{"compound": "Ta/Ti-doped SiO2 glass (12 cation % Ta and 7 cation % Ti)", "method": "DFT-r2SCAN", "remark": "a learned potential made the glass", "theoretical bandgap with tail states [eV]": 4.050}